Calculated properties

| Formula | Symmetry | Theory | Result |
|---|---|---|---|
| ZrTiPd | P4/nmm | r²SCAN-L | cell volume V 108.8 Å³; number of formula units Z 2 |
| AlGa3O6 | R3 | PBE+D3 | unit cell volume (hexagonal axes) 288.1 Å³; number of atoms in the cell 30 |
| Ni$_5$Ir$_{10}$Au$_3$ | P4/mmm | r2SCAN | cell volume V 247.9 Å³; number of formula units Z 1 |
| AuSc15Ge8Se32 | C2/m | r²SCANh | unit cell volume (Z = 2) 2867 Å³ |
| Pb$_2$InSe$_2$Cl | P6$_3$mc | r²SCAN+rVV10 | volume of the conventional unit cell (12 atoms) 358.9 Å³; volume per atom 29.91 Å³ |
| ThRu$_2$Ge$_2$ | I4/mmm | MS2 | unit cell volume 178.9 Å³; number of formula units Z 2 |
| Cu4Al3GaO8 | P-3m1 | MACE-MPA-0 (machine-learned potential) | unit cell volume 169.3 Å³; number of atoms in the cell 16; volume per atom 10.58 Å³ |
| CdHgSSe | P3m1 | MACE-MPA-0 (machine-learned potential) | volume of the unit cell (4 atoms) 114.5 Å³ |
| ScBiS$_3$ | P$\bar{1}$ | r2SCAN | volume of the conventional unit cell 501.7 Å³; number of atoms in the cell 20 |
| Zn$_2$SeTe | P3m1 | PBEsol | volume of the conventional unit cell 100.6 Å³; number of formula units Z 1 |
| Cd3SeTe2 | P63mc | Stillinger-Weber (force field) | unit cell volume 381.5 Å³; number of atoms in the cell 12 |
| CaAlIn$_5$ | P4/mmm | PBEsol | unit cell volume 174.3 Å³; number of atoms in the cell 7; volume per atom 24.90 Å³ |
| C2Ge5Si5 | Pm | PBE | cell volume V (12 atoms) 218.9 Å³ |
| AgCdInSe$_3$ | Cm | r²SCAN+rVV10 | cell volume V (Z = 2) 334.8 Å³ |
| Ba$_2$Zn$_2$GeSi | P$\bar{6}$m2 | PET-MAD-S 1.6 (machine-learned potential) | cell volume V (6 atoms) 162.7 Å³ |
| Ba$_3$Sb$_2$P$_4$ | C2/c | PBEsol | unit cell volume (36 atoms) 1095 Å³ |